Computed values

Mn9Mo2Zr in Cm, No. 8 was studied in r²SCAN, where its magnetization equals 0.29 T and its spin polarization at the Fermi level equals 6 %.
Fr4K2ICl5 in P-3m1 (at 2 GPa) was studied in HSE06, where its V/N equals 38.7 Å³/atom.